Calculated properties

Within r2SCAN+rVV10, Ru$_{2}$VO$_{7}$ in Pnma is found to have a formation energy per atom of -1.58 eV atom⁻¹.
C$_{13}$H$_{18}$ClNO$_{2}$ in P-1 was studied in r2SCAN+rVV10, where its electron band mass equals 5.50 m₀.
Within r2SCAN+rVV10 shifted to the HSE06 gap, HgCdTe$_{2}$ in Pnma is found to have a computed absorption threshold measured from the band-gap energy of 0.06 eV, a direct absorption onset at α = 10 μm⁻¹ of 2.09 eV, an α$_{dir}$(589 nm) of 10 per μm and an ideal solar conversion efficiency of a 0.5 micron thick PV cell without phonon-assisted absorption of 30.3 %.
Within r2SCAN+rVV10 with HSE06 band edges, Mg$_{2}$Ge(111) grown on Bi$_{2}$O$_{2}$Se(101) is found to have a VBM of Mg$_{2}$Ge relative to Bi$_{2}$O$_{2}$Se of 1.56 eV and a CBM of Mg$_{2}$Ge relative to Bi$_{2}$O$_{2}$Se of 1.03 eV.
Rh$_{2}$Al$_{2}$Sn in P-3m1 was studied in r2SCAN+SOC, where its density of states N(E) averaged over approximately E$_{F}$ ± 0.2 eV equals 0.400 states/eV per atom.
Si(111) grown on CaZn$_{2}$P$_{2}$(0001) was studied in r2SCAN+rVV10 with HSE06 band edges, where its VBM of Si relative to CaZn$_{2}$P$_{2}$ equals -0.365 eV and its CBM of Si relative to CaZn$_{2}$P$_{2}$ equals -0.746 eV.
Within r2SCAN meta-GGA, RbFeO$_{6}$I in P312 (P = 5 GPa) is found to have a largest local spin magnetic moment μ$_{spin}$ of 1.790 μ_B and a median of the optical transition energies of 5.398 eV.
Y$_{6}$ZnSe$_{3}$S$_{2}$ in C2/m was studied in r2SCAN meta-GGA, where its yttrium 4d density of states at the Fermi energy per eV per yttrium atom equals 0.51, its zinc 3d density of states at the Fermi energy per eV per zinc atom equals 0.019, its selenium 4p density of states at the Fermi energy per eV per selenium atom equals 0.080 and its sulfur 3p density of states at the Fermi energy per eV per sulfur atom equals 0.046.
La$_{2}$RuPd in P4/mmm was studied in r2SCAN meta-GGA, where its absolute value of eQV_zz/h at the ruthenium nucleus equals 44.6 MHz, its max. NQR freq. (Ru) equals 13.4 MHz, its V$_{zz}$(Pd) equals -0.34 ×10²¹ V/m², its η$_{Q}$(Pd) equals 0.00, its absolute value of eQV_zz/h at the palladium nucleus equals 5.44 MHz and its max. NQR freq. (Pd) equals 1.63 MHz.
Within r2SCAN + SOC, Cu$_{2}$TiTe$_{3}$ in C2/m (remark: The undoped crystal's own electrons and holes change the coefficient by 10 μV/K or more up to 10²⁰ per cm³ at 300 K, up to 10²⁰ at 600 K and up to 10²⁰ at 900 K, and the second set's often at heavier doping and lower temperature too. Those values hang on the overlap, and on giving electrons and holes the same relaxation time. r2SCAN can close a real gap) is found to have a thermopower of the undoped material at room temperature assuming DOS-proportional scattering of 71 uV/K, a thermopower of the undoped material at 600 K assuming DOS-proportional scattering of 43 uV/K and a thermopower of the undoped material at 900 K assuming DOS-proportional scattering of 36 uV/K.
Within LDA against the same mixture relaxed again, Ba$_{5}$BeTa$_{24}$O$_{66}$ in P1 (compare: mixture) is found to have a ΔE$_{LDA}$ vs. competing-phase mixture of 4 meV atom⁻¹.
Within DFT (PBEsol), AgCo$_{7}$ in P4/mmm is found to have a lowest q = 0 optical phonon frequency ν$_{opt}$ (minus sign if imaginary) of 77.88 1/cm.
Within r2SCAN+rVV10, Cs2Ga2As2O in C2/m is found to have a one-dimensional rms displacement of Cs atoms at 0 K of 0.046 Å, a one-dimensional rms displacement of Ga atoms at 0 K of 0.042 Å, a one-dimensional rms displacement of As atoms at 0 K of 0.043 Å and a one-dimensional rms displacement of O atoms at 0 K of 0.073 Å.
Within WC, AuCl (gold(I) chloride) in Cmme is found to have a computed E$_{g}$ of 1.23 eV.
Within r2SCAN+rVV10, KTaBr$_{3}$Cl$_{3}$ in R3m is found to have an n-type DOS effective mass of 7.3 m₀, an effective density of states at the conduction band edge at room temperature of 5e+20 cm⁻³, an energy separation to the next conduction band of 0.00 eV, a hole effective mass m$_{p}$* of 1.7 m₀, a hole DOS mass m$_{dh}$ of 2.0 m₀ and an effective density of states for holes at room temperature of 7.2e+19 cm⁻³.
MnNi$_{4}$Si in C2/m was studied in r2SCAN meta-GGA, where its ρλ figure of merit along the worst transport axis equals 26.1 ×10⁻¹⁶ Ω m².
Within r2SCAN meta-GGA, CaPdGa2Al4 in P4/mmm is found to have an absorptive part of the interband relative permittivity at 3 eV of 22 and an absorptive part of the interband relative permittivity at 5 eV of 5.5.
Within r2SCAN meta-GGA, Cr$_{3}$Al in P4/mmm is found to have a magnetization M of 0.74 μB per atom.
potassium uranium iodide (K2UI8) in C2/m was studied in r2SCAN+rVV10, where its I 5p-band center vs. VBM (occupied states) equals -1.76 eV.
GaAtCl in C2/m was studied in r2SCAN shifted to the HSE06 gap + SOC, where its n(589 nm) at 50° from c equals 2.03, its n(589 nm) at 33° from the a axis equals 2.71 and its refractive index along the b axis at 589 nm equals 2.90.
Interstitial H in BiAl2Se4 in P4/nnc was studied in HSE06 hybrid DFT, where its (-/+) transition level above the valence band equals 2.01 eV and its (-/+) transition level below the conduction band equals 1.01 eV.
Within r2SCAN meta-GGA, PuAl3 in R-3m (+3.6% uniaxial strain along [11-20]) (remark: not the ground state) is found to have a magnetization M of 1.31 μB per atom.
Within r2SCAN meta-GGA, an isolated Cu impurity in Ti$_{3}$TaN$_{4}$ in Pm-3m is found to have a solution energy of Cu of 1.10 eV, an enthalpy of dissolution per Cu atom at saturation of 1.10 eV, a lattice volume change per dissolved copper atom of -1.2 Å³ and an enthalpy of solution at saturation relative to that from the pure element of 0.00 eV.
FrEuMnSe$_{3}$ in Cmcm was studied in r2SCAN+rVV10, where its volume equals 32.4 A^3/atom.